NaTaO2 (space group P-6m2) by r²SCAN → ΔH_f -2.43 eV/atom
Ag2ReCl6 (space group Fm-3m) by r²SCAN → ΔH_f -0.62 eV/atom
NaTl2 (space group P6/mmm) by r²SCAN → ΔH_f -0.10 eV/atom
Li2CrO3 (space group Immm) by r2SCAN+U → ΔH_f -2.19 eV/atom
KScS2 (space group R-3m) by r²SCAN → ΔH_f -2.03 eV/atom
lead hafnium oxide (PbHfO3) (space group Amm2) by LDA → ΔH_f -2.80 eV/atom
TiMo2Al (space group P4/mmm) by PET-OMAD-S (machine-learned potential) → ΔH_f -0.07 eV/atom
AuIn2 (space group R-3m) by r²SCAN → ΔH_f -0.18 eV/atom; vs experiment: AuIn2 (Fm-3m): formation enthalpy = -18 kcal/mol, or -0.26 eV/atom (298.15 K)